First-principles data

CeB6 (space group Pm-3m) | HSE06 | m_spin(Ce) 0.99 μ_B [experiment: ordered moment 0.7 μB (CaB6 type, for Ce, 1.3 K)]